compound  symmetry  functional  remark  result  experimental value
alpha-PbO₂  No. 60  r2SCAN meta-GGA  -  E_hull 0.0 meV per atom; cohesion energy 3.80 eV atom⁻¹; total DOS at the Fermi energy 0.02 per eV per atom; bare Sommerfeld coefficient 0.18 mJ/(mol K²); ρ 9.66 g/cm^3; E_form (SOC) -0.876 eV atom⁻¹  density 9.867 g/cm³ (scrutinyite, X-ray density), formation enthalpy -265.8 kJ/mol (α, 298 K); PbO2 (P42/mnm): cohesive energy 3.34 eV per atom (heats of formation)
CsZnScS₃  No. 63  r2SCAN+rVV10, harmonic, at constant volume  -  harmonic heat capacity at 298 K by r2SCAN 137.4 J/(mol K)  -
Sr₆ZrO₈  No. 225  r2SCAN meta-GGA  -  Cv (T = 50 K) 61 J/(mol K); Cv (T = 100 K) 160 J/(mol K); Cv (T = 200 K) 278 J/(mol K); Cv (T = 298 K) 322 J/(mol K); Cv (T = 600 K) 360 J/(mol K); Cv (T = 1000 K) 369 J/(mol K)  -
a-Co₀.₆₁Fe₀.₂₃P₀.₁₆  -  r2SCAN meta-GGA  a learned potential made the glass  S_vib at room temperature 3.43 k_B per atom; ZPE 39.5 meV per atom  -